When InTaO4 (Pbcn) is calculated with r2SCAN, the electron density-of-states effective mass is 1.1 m0, the electron effective density of states (Nc) at 300 K is 3.1e+19 cm^-3, the energy difference between the first and second conduction bands is 0.33 eV, the effective hole mass is 2.7 m0, the hole DOS effective mass is 4.9 m0 and the hole effective density of states (Nv) at 300 K is 2.7e+20 cm^-3. We ran r2SCAN+U on RbCaNpCl6 (P-31c) and found that its energy above hull (E_hull) is 41 meV per atom and its density is 3.03 g/cm^3. We ran r2SCAN on CuMn3Sn2S8 (R3m) and found that its DOS at EF is 0.34 per eV per atom. When CoIn3 (P42/mnm) is calculated with r2SCAN with spin–orbit coupling (remark: The undoped crystal's own electrons and holes change the coefficient by 10 μV/K or more up to 10²¹ per cm³ at 300 K, up to 10²¹ at 600 K and up to 10²¹ at 900 K, and the second set's often at heavier doping and lower temperature too. Those values, of which some even have their sign reversed, hang on the overlap, and on giving electrons and holes the same relaxation time), the intrinsic conductivity normalised by the relaxation time τ at 300 K is 98 ×10¹⁸ per Ω m s, the intrinsic conductivity normalised by the relaxation time τ at 600 K is 99 ×10¹⁸ per Ω m s and the intrinsic conductivity normalised by the relaxation time τ at 900 K is 100 ×10¹⁸ per Ω m s. When the (211) face of Mg13Al14 (Im-3m) (top layer MgAl (out of MgAl3), then Al, Mg2Al2, 2 Al (out of MgAl3) and 2 Mg) is calculated with r2SCAN, the specific surface energy is 0.73 J m⁻². We ran PBEsol on Sr2InSi (Amm2) (remark: doubtful) and found that its electron-phonon coupling parameter is 0.206 and its electron mean free path at 300 K is 7.070 nm. When VNi2Pd (I4/mmm) is calculated with r2SCAN, the hyperbolic bandwidth is 0.00 eV and the mean imaginary part of the interband dielectric function from 800 to 2500 nm is 49. We ran r2SCAN on Ti4PN3 (P63/mmc) and found that its unscreened plasma frequency is 2.98 eV, its Fermi-surface rms average of vF is 3.57 ×10⁵ m/s, its resistivity–mean free path product (ρλ) is 21.1 ×10⁻¹⁶ Ω m², its ωp,min is 2.89 eV, its maximum Drude plasma frequency is 3.17 eV and its resistivity scaling figure of merit ρλ for the best axis is 19.4 ×10⁻¹⁶ Ω m². When monolayer MoSSe (S side down) on RuO2(110) is calculated with r2SCAN+rVV10 with HSE06 band edges (remark: this method failed a lab check: a barrier's change between two contacts, against spectra), the n-type Schottky barrier height is 1.01 eV and the p-type Schottky barrier height is 0.938 eV. We ran r2SCAN+rVV10 on patronite VS4 (C2/c) and found that its rms displacement u_rms of V along [100] at T = 298 K is 0.105 Å, its square root of the b-axis mean-square displacement of V at 298 K is 0.119 Å, its u_rms of V along c at 298 K is 0.113 Å, its rms displacement u_rms of S along [100] at T = 298 K is 0.123 Å, its square root of the b-axis mean-square displacement of S at 298 K is 0.140 Å and its u_rms of S along c at 298 K is 0.133 Å. We ran r2SCAN on MgPd2In4 (R-3m) and found that its modulus of rigidity (G) is 19.3 GPa, its elastic modulus is 52.7 GPa, its Poisson's ratio is 0.36, its density is 7.26 g/cm^3, its modulus of hydrostatic compression is 64.1 GPa and its A^U is 0.60. We ran r2SCAN+rVV10 on C16H28CuN2O10S4 (P-1) and found that its depth of the other spin channel's band edge below the valence band maximum is 1.53 eV and its CBM offset between the two spin channels is 0.00 eV.